Computed values

At the r2SCAN level, HoAlO3 (No. 62) shows an elastic stiffness C44 of 148 GPa, an elastic stiffness C55 of 110 GPa and an elastic stiffness C66 of 175 GPa.

According to r2SCAN+rVV10, C13H10N2O4 (No. 2) has an elastic stiffness C45 of -0.4 GPa, an elastic stiffness C46 of -0.1 GPa and an elastic stiffness C56 of 1.5 GPa.

At the r2SCAN level, NbIrCuAl (No. 216) shows an elastic stiffness C11 of 225 GPa, an elastic stiffness C12 of 207 GPa and an elastic stiffness C44 of 90.7 GPa.

According to r2SCAN, RhCu2Al4 (No. 65) has an elastic stiffness C44 of 95.6 GPa, an elastic stiffness C55 of 88.4 GPa and an elastic stiffness C66 of 114 GPa.

According to r2SCAN+rVV10, MgWO4 (No. 15) has an elastic stiffness C44 of 37.7 GPa, an elastic stiffness C55 of 78.4 GPa, an elastic stiffness C66 of 37.4 GPa, an elastic stiffness C15 of -4.3 GPa, an elastic stiffness C25 of 3.2 GPa and an elastic stiffness C35 of -2.7 GPa.

At the r2SCAN level, CaCu4P2 (No. 166) shows an elastic stiffness C11 of 197 GPa, an elastic stiffness C12 of 87.2 GPa, an elastic stiffness C13 of 52.9 GPa, an elastic stiffness C33 of 151 GPa, an elastic stiffness C44 of 32.2 GPa and an elastic stiffness C14 of 29.2 GPa.

According to r2SCAN, Sr2Fe2P2N (No. 12) has an elastic stiffness C44 of 40.2 GPa, an elastic stiffness C55 of 48.7 GPa, an elastic stiffness C66 of 47.4 GPa, an elastic stiffness C15 of -3.6 GPa, an elastic stiffness C25 of 15.1 GPa and an elastic stiffness C35 of -9.5 GPa.

According to r2SCAN, Mg2Sn5 (No. 127) has an elastic stiffness C11 of 62.7 GPa, an elastic stiffness C12 of 62.3 GPa, an elastic stiffness C13 of 26.5 GPa, an elastic stiffness C33 of 90.7 GPa, an elastic stiffness C44 of 13.9 GPa and an elastic stiffness C66 of 6.2 GPa.

According to r2SCAN, Ca3NbO6 (No. 148) has an elastic stiffness C15 of 1.4 GPa.

According to r2SCAN, V2NiRh (No. 123) has an elastic stiffness C11 of 297 GPa, an elastic stiffness C12 of 238 GPa, an elastic stiffness C13 of 175 GPa, an elastic stiffness C33 of 386 GPa, an elastic stiffness C44 of 130 GPa and an elastic stiffness C66 of 155 GPa.

At the r2SCAN level, Ag2GaSe2S (No. 9) shows an elastic stiffness C46 of -4.4 GPa.

At the r2SCAN level, Fr2RaNb2O7 (No. 12) shows an elastic stiffness C46 of -1.0 GPa.

According to r2SCAN, YAu6Sn (No. 12) has an elastic stiffness C46 of -1.1 GPa.

At the r2SCAN level, MoFeNi (No. 12) shows an elastic stiffness C44 of 66.8 GPa, an elastic stiffness C55 of 55.5 GPa, an elastic stiffness C66 of 69.1 GPa, an elastic stiffness C15 of 38.9 GPa, an elastic stiffness C25 of -28.1 GPa and an elastic stiffness C35 of 0.5 GPa.

According to r2SCAN, ordered RuGa0.5Al0.5 (No. 123) has an elastic stiffness C11 of 342 GPa, an elastic stiffness C12 of 166 GPa, an elastic stiffness C13 of 169 GPa, an elastic stiffness C33 of 339 GPa, an elastic stiffness C44 of 134 GPa and an elastic stiffness C66 of 134 GPa.

According to r2SCAN+U+rVV10, Fe3(SO4)2(OH)5·2H2O (No. 1) has an elastic stiffness C24 of -3.7 GPa, an elastic stiffness C25 of -8.9 GPa, an elastic stiffness C26 of -21.1 GPa, an elastic stiffness C34 of 0.1 GPa, an elastic stiffness C35 of -18.1 GPa and an elastic stiffness C36 of -7.6 GPa.

According to r2SCAN, Ti2Ir3Zn2 (No. 12) has an elastic stiffness C44 of 62.4 GPa, an elastic stiffness C55 of 55.2 GPa, an elastic stiffness C66 of 69.9 GPa, an elastic stiffness C15 of 41.2 GPa, an elastic stiffness C25 of 30.1 GPa and an elastic stiffness C35 of 42.2 GPa.

According to r2SCAN, HfZr5In4 (P4/mmm) has an elastic stiffness C11 of 178 GPa, an elastic stiffness C12 of 47.8 GPa, an elastic stiffness C13 of 78.0 GPa, an elastic stiffness C33 of 141 GPa, an elastic stiffness C44 of 81.8 GPa and an elastic stiffness C66 of 27.3 GPa.

According to r2SCAN, Ca8Cu3In4N5 (Immm) has an elastic stiffness C11 of 151 GPa, an elastic stiffness C12 of 39.3 GPa, an elastic stiffness C13 of 28.2 GPa, an elastic stiffness C22 of 109 GPa, an elastic stiffness C23 of 43.1 GPa and an elastic stiffness C33 of 108 GPa.

At the r2SCAN level, TaWSi (Pnma) shows an elastic stiffness C11 of 380 GPa, an elastic stiffness C12 of 237 GPa, an elastic stiffness C13 of 160 GPa, an elastic stiffness C22 of 314 GPa, an elastic stiffness C23 of 172 GPa and an elastic stiffness C33 of 453 GPa.

According to r2SCAN, MgZnHfO4 (No. 74) has an elastic stiffness C44 of 100 GPa, an elastic stiffness C55 of 86.1 GPa and an elastic stiffness C66 of 56.5 GPa.

At the r2SCAN level, Tl6UO6 (R-3) shows an elastic stiffness C15 of -2.0 GPa.

At the r2SCAN level, Ag10Si4O13 (No. 2) shows an elastic stiffness C11 of 110 GPa, an elastic stiffness C12 of 72.5 GPa, an elastic stiffness C13 of 65.5 GPa, an elastic stiffness C22 of 81.8 GPa, an elastic stiffness C23 of 55.5 GPa and an elastic stiffness C33 of 113 GPa.

According to r2SCAN+rVV10, CsGd2Ag3Se5 (No. 63) has an elastic stiffness C11 of 90.3 GPa, an elastic stiffness C12 of 43.2 GPa, an elastic stiffness C13 of 22.0 GPa, an elastic stiffness C22 of 75.6 GPa, an elastic stiffness C23 of 25.0 GPa and an elastic stiffness C33 of 86.8 GPa.

According to r2SCAN, NaInMo2O8 (No. 2) has an elastic stiffness C44 of 9.9 GPa, an elastic stiffness C55 of 9.7 GPa, an elastic stiffness C66 of 13.4 GPa, an elastic stiffness C14 of -2.4 GPa, an elastic stiffness C15 of -4.3 GPa and an elastic stiffness C16 of -1.6 GPa.

At the r2SCAN level, Pd2SnBi (No. 59) shows an elastic stiffness C44 of 46.5 GPa, an elastic stiffness C55 of 14.8 GPa and an elastic stiffness C66 of 51.2 GPa.

According to r2SCAN+U, CrSi4O10 (P-1) has an elastic stiffness C11 of 121 GPa, an elastic stiffness C12 of 22.2 GPa, an elastic stiffness C13 of 10.5 GPa, an elastic stiffness C22 of 63.0 GPa, an elastic stiffness C23 of 30.1 GPa and an elastic stiffness C33 of 117 GPa.

According to r2SCAN, Sr4ZnGa3 (No. 44) has an elastic stiffness C44 of 18.3 GPa, an elastic stiffness C55 of 16.8 GPa and an elastic stiffness C66 of 26.7 GPa.

At the r2SCAN+U+rVV10 level, Tl2Ni(H2P2O7)2·2H2O (P-1) shows an elastic stiffness C44 of 13.7 GPa, an elastic stiffness C55 of 6.0 GPa, an elastic stiffness C66 of 10.2 GPa, an elastic stiffness C14 of -0.3 GPa, an elastic stiffness C15 of 4.3 GPa and an elastic stiffness C16 of 7.6 GPa.

According to r2SCAN, TiRh5 (No. 65) has an elastic stiffness C11 of 386 GPa, an elastic stiffness C12 of 197 GPa, an elastic stiffness C13 of 202 GPa, an elastic stiffness C22 of 392 GPa, an elastic stiffness C23 of 185 GPa and an elastic stiffness C33 of 386 GPa.

According to r2SCAN, Sc5S6 (No. 12) has an elastic stiffness C11 of 162 GPa, an elastic stiffness C12 of 40.3 GPa, an elastic stiffness C13 of 55.1 GPa, an elastic stiffness C22 of 165 GPa, an elastic stiffness C23 of 55.6 GPa and an elastic stiffness C33 of 150 GPa.

According to r2SCAN+U, K2MnV4O12 (No. 14) has an elastic stiffness C44 of 24.6 GPa, an elastic stiffness C55 of 25.5 GPa, an elastic stiffness C66 of 25.0 GPa, an elastic stiffness C15 of 12.5 GPa, an elastic stiffness C25 of 0.7 GPa and an elastic stiffness C35 of 4.2 GPa.